With PBEsol, we obtain for Al2 La1 Mg1 Pt2 (P3̄m1) a unit-cell volume of 115.7 Å³ and a number of atoms in the cell of 6.
Calculations on In2 O6 W1 (P3̄1m) with LAK yield a unit-cell volume (9 atoms) of 109.2 Å³ and a volume per atom of 12.14 Å³.
Calculations on Mg2CdHgSe4 (I-4) with r²SCAN yield a unit-cell volume of 442.6 Å³ and a number of formula units Z of 2.
With PBE, we obtain for B5 Co11 Nb6 (C2/m) a unit-cell volume of 509.5 Å³ and a number of formula units Z of 2.